Compound	Space group	Theory	Result
orthorhombic Lu1 O1 P1 V1	#51	HSEsol	volume of the unit cell (8 atoms) 133.5 Å³
cubic double perovskite MgSr2TeO6	Fm-3m	r²SCAN	unit-cell volume (40 atoms) 497.2 Å³; volume per atom 12.43 Å³
hexagonal C2 Ta1 W1	#194	r²SCAN	cell volume 87.92 Å³; number of formula units Z 2
LiTaO3	Pnma	r²SCAN	conventional cell volume (20 atoms) 211.2 Å³
monoclinic Hf1 N4 Nb2 Ta1	#10	GGA-PBE	volume of the conventional unit cell (8 atoms) 88.09 Å³; volume per atom 11.01 Å³
tetragonal Ca2 F2 Li2 S1 Te1	#99	r2SCAN+rVV10	unit-cell volume (8 atoms) 140.2 Å³; volume per atom 17.52 Å³
cubic Al1 Cu1 Li1 Mg1	#216	GGA-PBEsol	unit cell volume 232.2 Å³; number of formula units Z 4
tetragonal Al2 As2 Ga1 Sb1	#119	GGA-PBEsol	unit cell volume 298.9 Å³; number of atoms in the cell 12; volume per atom 24.91 Å³
FePt	Amm2	PET-OMat-S (machine-learned potential)	unit cell volume 168.9 Å³; number of atoms in the cell 12
orthorhombic Ge2 Mg6 Si1	#71	GGA-PBE	cell volume V 393.1 Å³; number of atoms in the cell 18
orthorhombic La2 Mg1 N2	#69	PET-OMAD-S (machine-learned potential)	cell volume V 386.7 Å³; number of formula units Z 4; volume per atom 19.33 Å³
argyrodite Ag8GeS6	-	r²SCAN	cell volume V 1208 Å³; number of atoms in the cell 60
cubic Ca3 Ge1 S1	#221	LDA	unit cell volume (Z = 1) 137.2 Å³
monoclinic F5 Tl2	#15	r²SCAN	cell volume V 389.2 Å³; number of atoms in the cell 28; volume per atom 13.90 Å³
tetragonal Fe2 La1 Si2	#139	LAK	unit cell volume (Z = 2) 166.9 Å³; volume per atom 16.69 Å³
hexagonal V3 Zn4	#191	vdW-DF-cx	cell volume V (Z = 1) 98.21 Å³